First-principles data

r2SCAN+D3(BJ) run on Mo4Se7S (R3m), two-dimensional (2D) nanosheet, 1 layer finished: cleavage energy Ecl = 0.43 J/m^2
an independent-particle absorption spectrum (r2SCAN, shifted to HSE06's gap) run on BiCd2GaO6 (R3), gap: HSE06, wavelength: 589, thickness: 500 finished: calculated offset of the absorption edge above Eg = 0.32 eV, real refractive index (589 nm) = 2.37, 589 nm birefringence = 0.109
DFT-PBEsol run on Ac2HgCdGa6 (P-4m2) finished: volumetric mass density = 8.96 g/cm3, density of states at the Fermi level = 0.18 per eV per atom
r2SCANh run on SrCa2Bi2 (Cmc21) finished: calculated band gap = 0.95 eV
DFT (r2SCAN) run on Be2PdS3 (P-4m2) finished: volumetric mass density = 3.85 g/cm3, E_hull (compound itself excluded from the hull) = 12 meV atom⁻¹, E_coh = 4.39 eV atom⁻¹
r2SCAN+rVV10 run on Os2OCl8 (P-1) finished: formation energy per atom = -0.73 eV atom⁻¹
DFT-PBEsol run on tungsten phosphide (P63/mmc) finished: ρλ figure of merit for basal-plane transport = 13.08 10⁻¹⁶ Ω m², product of resistivity and electron mean free path along the c direction = 7.027 10⁻¹⁶ Ω m²
PET-OMAD-S (machine-learned potential) run on half-Heusler NbRuSb (F-43m) finished: shear modulus (VRH average) = 61.15 GPa, VRH Young's modulus = 163.6 GPa, elastic constant C11 = 251.7 GPa, elastic constant C12 = 125.3 GPa, elastic constant C44 = 59.84 GPa, max. Γ phonon freq. (computed cell) = 233.6 cm^-1
DFT (r2SCAN) run on gallium antimonide, -1% biaxial strain in the (001) plane finished: strain energy Es = 1.582 meV atom⁻¹, direction-averaged in-plane stress σip (positive for tension) = -0.915 GPa
DFT-PBE run on CsCl-type RhIn (Pm-3m) finished: bulk modulus K = 151 GPa
DFT-PBE run on W5Ge3 (I4/mcm) finished: volumetric mass density = 15.29 g/cm3, E_hull (compound itself excluded from the hull) = 200 meV atom⁻¹, E_coh = 6.45 eV atom⁻¹, density of states at the Fermi level = 0.58 per eV per atom
DFT-PBEsol run on SrMgZn4P4 (C2/m) finished: high-frequency dielectric constant = 12.47, lowest optical phonon frequency at Γ = 69 cm^-1, ω_max(Γ) with LO–TO splitting = 348 cm^-1, average polar-mode frequency ⟨ω⟩ = 118 cm^-1
r2SCAN+U run on NiCrF6 (R-3) finished: mean atomic volume = 11.5 Å³/atom
GW (G₀W₀@PBE) run on antifluorite Na2Se (Fm-3m), +1% biaxial strain in the (001) plane finished: calculated direct band gap = 3.618 eV
DFT (r2SCAN) run on LuCuS2 (R3m) finished: hydrostatic piezoelectric coefficient dh = 0.2 pC/N, algebraically smallest principal piezoelectric strain constant under a polar-axis field = -1.0 pC/N, maximum shear-mode piezoelectric charge coefficient = 25.2 pC/N, maximum thickness-shear electromechanical coupling coefficient k² = 5.5 %
an optimally tuned hybrid with spin-orbit coupling run on Ba4Sb2ICl (R-3m) finished: calculated band gap = 1.75 eV